Calculated properties

formula, symmetry, system, theory, result
Sc2In3PuTe6, "C2/m, #12", -, r2SCAN+rVV10, magnitude of the spin contribution to the plutonium magnetic moment in the presence of SOC 4.85 μB
Ta2VB2, "P4/mbm, #127", (211) slab, r2SCAN meta-GGA, workfunction 4.07 eV